Computed values

When TiAlC2 (P3m1) (on the lattice of WAlC2) is calculated with PBEsol (remark: doubtful: two programs disagree under PBEsol), the resistivity times mean free path, ρλ (in the basal plane) is 16.29 10⁻¹⁶ Ω m² and the resistivity times mean free path, ρλ (along c) is 10.43 10⁻¹⁶ Ω m².